Calculated properties

| Formula | Space group | Theory | Remark | Result |
|---|---|---|---|---|
| CaMn₂PAs | I4mm, tetragonal | DFT-PBEsol | another spin order may be lower | total magnetic moment per formula unit 3.07 μB |
| CrTi₂HfC₄ | Cm, monoclinic | DFT-PBEsol | another spin order may be lower | total spin moment 0.91 μB per formula unit |